Calculated properties

[HSE06+D3(BJ)] Ca2CuZn (space group R3m): cell volume (hexagonal axes) = 317.5 Å³, number of atoms in the cell = 12
[DFT (PBEsol)] Sc2AlSiGe (space group Imm2): cell volume = 176.2 Å³, number of atoms in the cell = 10
[r2SCAN+rVV10] Cs2AlOHF5 (space group P2): cell volume (20 atoms) = 331.6 Å³, volume per atom = 16.58 Å³
[DFT (PBEsol)] ScPt7 (space group Fm-3m): cell volume = 488.6 Å³, number of formula units Z = 4